Calculated properties

Task: estimate the r2SCAN+rVV10 result for CuPd2F11 (space group Ibam) (remark: elastically unstable).
Answer: elastic tensor component C11 78.1 GPa, elastic tensor component C12 20.6 GPa, elastic tensor component C13 31.7 GPa, elastic tensor component C22 14.7 GPa, elastic tensor component C23 3.7 GPa and elastic tensor component C33 58.2 GPa

Q: What does r2SCAN give for YZn11Al (space group C2/m)?
A: The DOS at E_F is 0.21 per eV per atom.

Task: estimate the r2SCAN+rVV10 result for CsCaYCl6 (space group P312).
Answer: n-type DOS effective mass 7.7 m_0, effective conduction band density of states (300 K) 5.4e+20 cm^-3, spacing of the two lowest CBs 0.00 eV, effective mass of holes 8.4 m_0, effective hole mass for density of states calculations 14 m_0 and effective density of states at the valence band edge at 300 K 1.4e+21 cm^-3

Task: estimate the r2SCAN+rVV10 result for ScOCl (space group Pmmn).
Answer: K/μ 1.47, compressional wave velocity 5.13 km/s, shear-wave speed c_s 3.06 km/s, average speed of sound 3.39 km/s, Θ_D 382 K and minimum phonon thermal conductivity 0.90 W/(m·K)

Q: What does r2SCAN give for Ca2Zn6Sn (space group P-3m1)?
A: The V_zz(Ca) is -0.20 ×10²¹ V/m², the Ca quadrupolar asymmetry parameter η_Q is 0.00, the Ca NQCC (absolute value) is 0.201 MHz, the highest zero-field quadrupole resonance frequency of the Ca nuclei is 0.043 MHz, the V_zz(Zn) is -2.31 ×10²¹ V/m² and the Zn quadrupolar asymmetry parameter η_Q is 0.63.

Task: estimate the r2SCAN result for Ti2NbCu6 (space group P6/mmm) (external pressure of 4.5 GPa).
Answer: calculated band gap 0.00 eV

Q: What does PET-MAD-S 1.6 (machine-learned potential) give for Zr3RhZn3Ge2 (space group P-62m)?
A: The average volume per atom is 17.0 Å³ per atom.

Task: estimate the GAM result for CsAuBr2I (space group I4/mmm).
Answer: E_form -0.92 eV/atom

Task: estimate the r2SCAN+rVV10 shifted to the HSE06 gap result for CH6CaN2O10Re2 (space group P-1).
Answer: optical absorption edge at 1 μm⁻¹ (direct transitions only) 4.83 eV, calculated absorption onset energy minus bandgap 0.04 eV, optical absorption edge at 10 μm⁻¹ (direct transitions only) 5.62 eV, optical absorption coefficient for vertical transitions at a wavelength of 589 nm 0.00 per μm and ideal solar cell efficiency η (thickness L = 0.5 μm, direct absorption) 0.0 %

Q: What does PBEsol give for HfNbV4 (space group F-43m)?
A: The Hill-averaged Poisson ratio is 0.456, the longitudinal sound speed in the polycrystalline material is 4.793 km/s, the transverse wave speed c_T in a polycrystalline solid is 1.371 km/s and the Debye temperature from elastic constants is 188.0 K.

Q: What does LDA give for Pt7Al (space group Fm-3m) (remark: doubtful: it includes the strain energy of another functional's geometry)?
A: The E_form is -0.35 eV/atom.

Task: estimate the r2SCAN+rVV10 result for GaPSe4 (space group C2221).
Answer: Ga 4s orbital occupancy per atom 1.1, gallium 4s band centre (filled states only, valence band top at zero) -7.37 eV, Ga 4p orbital occupancy per atom 1.7, P 3p orbital occupancy per atom 3.0, Se 4p orbital occupancy per atom 4.3 and selenium 4p band centre (filled states only, valence band top at zero) -2.61 eV

Q: What does r2SCAN give for FrAsTeO6 (space group P312)?
A: The ab-plane effective electron mass is 0.42 m_0 and the effective mass of electrons along the crystallographic c axis is 0.71 m_0.

Task: estimate the r2SCAN result for Y3SnSe2 (space group C2/c).
Answer: ρ 5.74 g/cm3, energy relative to the most stable decomposition products -3 meV/atom, atomization energy per atom 5.13 eV/atom and N(E_F) 0.28 per eV per atom

Task: estimate the r2SCAN result for Ca3Zn3In8 (space group Immm).
Answer: L* value 87, a* -1, CIE 1976 b* coordinate -1 and CIELAB chroma C* 2

Q: What does r2SCAN give for CsZnH3 (space group P21/c)?
A: The n-type DOS effective mass is 1.4 m_0, the effective conduction band density of states (300 K) is 3.9e+19 cm^-3, the spacing of the two lowest CBs is 0.20 eV, the effective mass of holes is 1.3 m_0, the effective hole mass for density of states calculations is 1.7 m_0 and the effective density of states at the valence band edge at 300 K is 5.3e+19 cm^-3.

Q: What does HSE06 give for CoNbSe4 (space group Pmn21)?
A: The calculated band gap is 0.00 eV.

Task: estimate the HSE06 result for Li2Co(PO4)F (space group Pnma).
Answer: calculated band gap 4.86 eV

Task: estimate the r2SCAN result for Ba3PdAu3 (space group Imm2).
Answer: L* value 71, a* -3, CIE 1976 b* coordinate 6 and CIELAB chroma C* 7

Q: What does r2SCAN give for wurtzite CdO (space group P63mc)?
A: The V_zz(Cd) is 3.07 ×10²¹ V/m², the Cd quadrupolar asymmetry parameter η_Q is 0.00, the V_zz(O) is -1.07 ×10²¹ V/m², the O quadrupolar asymmetry parameter η_Q is 0.00, the O NQCC (absolute value) is 0.662 MHz and the highest zero-field quadrupole resonance frequency of the O nuclei is 0.199 MHz.

Q: What does r2SCAN give for Y2TiPt4Si3 (space group P-4m2)?
A: The unsigned on-site spin magnetic moment (Ti, w/ SOC) is 0.16 μ_B.

Q: What does PBEsol give for an erbium-on-aluminum substitution (Er_Al) (4-fold site) in theta-Al2O3 (space group C2/m) (on 1 of 24 sublattice sites)?
A: The calculated largest E_g near the Fermi energy is 2.529 eV and the calculated ε(lowest unoccupied) − ε(highest occupied) is 0.605 eV.
In the lab, undoped Al2O3 (θ, C2/m) shows a band gap of 7.4 eV.

Task: estimate the r2SCAN result for Hf4Rh3Cu (space group I4/mmm).
Answer: L* value 73, a* 4, CIE 1976 b* coordinate 18 and CIELAB chroma C* 18

Task: estimate the r2SCAN+rVV10 result for Li3AgAt4 (space group I-42m).
Answer: Ag 4d orbital occupancy per atom 9.9, silver 4d band centre (filled states only, valence band top at zero) -2.57 eV, At 6p orbital occupancy per atom 5.6 and astatine 6p band centre (filled states only, valence band top at zero) -1.47 eV